| Formula | Symmetry | System | Method | Remark | Result |
|---|---|---|---|---|---|
| Ca2Ni3CuAs4 | P-4m2 | - | r2SCAN meta-GGA | - | electrons per atom (filled shells, As 4p) 4.1; band centre from the Fermi level (filled shells, As 4p) -3.96 eV |
| Sn2SeS3 | Cm | temperature: 600 K | r2SCAN+rVV10 | - | frequency below which heat is carried (50%) 48 cm-1; frequency below which heat is carried (90%) 113 cm-1 |
| HfMoN2 | P63/mmc | - | HSE06 hybrid DFT | - | largest atomic moment 0.89 μB; magnetisation 0.34 T |
| LaYSi2 | Amm2 | - | r2SCAN meta-GGA | - | elastic constant (C11) 155 GPa; elastic constant (C12) 54.8 GPa; elastic constant (C13) 33.1 GPa; elastic constant (C22) 134 GPa; elastic constant (C23) 54.7 GPa; elastic constant (C33) 140 GPa |
| NaMg2F5 | Cmcm | - | r2SCAN meta-GGA | - | volume 13 Å³ per atom |
| CdGeP2 chalcopyrite | - | Cd_Ge center | r2SCAN with HSE06 band edges | - | transition level above valence band (0/-1) 0.06 eV; transition level below conduction band (0/-1) 1.61 eV; transition level above valence band (-1/-2) 0.46 eV; transition level below conduction band (-1/-2) 1.21 eV |
| ScVMoO7 | Pnma | - | r2SCAN+rVV10 | - | volume 18 Å³ per atom |
| Ca2AuSb | Fm-3m | As_Sb center, under the most favorable growth conditions for the defect | r2SCAN+rVV10 with HSE06 band edges | - | formation energy with Fermi level in mid gap -0.01 eV |
| Al2Sn(BO3)2F2 | I41/amd | Mg_Al center | r2SCAN with HSE06 band edges | further charges may be stable | emission width at 300 K (electron capture at charge 0) 0.71 eV |
| CdSO4 | Cmcm | (011) surface | r2SCAN meta-GGA | - | surface energy 0.5 J/m² |
| IrIn6 | P4/mmm | (001) biaxial strain, ε = -1% | PET-OMAD-S (machine-learned potential) | - | lowest optical phonon at the zone centre (negative if imaginary) 34.16 cm⁻¹ |
| Cu2Ga2Se3S | C2 | F_Se center, 2a site, fractional coordinates 0, 0.74, 0, growth limit where the defect forms most readily | r2SCAN with HSE06 band edges | - | formation energy with Fermi level at valence band top (charge +1) 0.79 eV; formation energy with Fermi level at valence band top (charge -1) 2.99 eV |